[DFT-LDA] strontium calcium oxide Sr2CaO3 (No. 164): unit cell volume (6 atoms) = 91.09 Å³, volume per atom = 15.18 Å³
[MACE-MPA-0 (machine-learned potential)] L12 Pt3Ga: unit cell volume (4 atoms) = 61.30 Å³
[PBE+U] barium manganese palladium oxide Ba2Mn3Pd7O14 (No. 12): unit cell volume = 726.4 Å³, number of atoms in the cell = 52
[r²SCAN] intermetallic ScPdZn (No. 63): unit cell volume = 204.6 Å³, number of formula units Z = 4, volume per atom = 17.05 Å³